Calculated properties

We ran DFT (r2SCAN) on cesium chromate (space group #62) and found that its E_coh is 4.47 eV/atom.

When ordered Sr1.5Ca0.5Ge (space group #72) is calculated with DFT (r2SCAN), the elastic constant C11 is 29.9 GPa, the elastic constant C12 is 22.6 GPa, the elastic constant C13 is 9.9 GPa, the elastic constant C22 is 54.5 GPa, the elastic constant C23 is 23.2 GPa and the elastic constant C33 is 45.7 GPa.

We ran r²SCAN+rVV10 on orthorhombic Ta3N5(001) covered by cubic BaTe(100) and found that its separation work is 1.30 J m-2, its shortest interfacial contact distance is 2.59 Å and its potential step due to the interface dipole is 0.0339 eV.

We ran r²SCAN+U on Cr3 Mo1 Na3 O8 (space group #12) and found that its calculated direct band gap is 1.50 eV.

We ran hybrid DFT (HSE06) on Ba2MgTaO6 (space group Fm-3m) and found that its calculated single-spin-channel band gap is 6.17 eV.

When Ca1 Cl2 N2 (space group #12) is calculated with r²SCAN+rVV10, the magnitude of the N quadrupole coupling constant is 5.66 MHz, the highest zero-field quadrupole resonance frequency of the N nuclei is 4.25 MHz, the Cl-site Vzz is -1.80 ×10²¹ V/m², the EFG asymmetry parameter η at the Cl site is 0.03, the magnitude of the Cl quadrupole coupling constant is 3.56 MHz and the highest zero-field quadrupole resonance frequency of the Cl nuclei is 1.78 MHz.

When Ge1 O3 Sn1 (space group #148) is calculated with HSE06+D3, the calculated direct band gap is 3.86 eV, the calculated density is 5.60 g cm⁻³ and the signed distance to the hull of all other phases (positive above) is 20 meV atom⁻¹.

We ran r²SCAN+SOC on Ca1 Rh3 Si2 (space group #191) and found that its volume per atom is 16.1 Å³ per atom.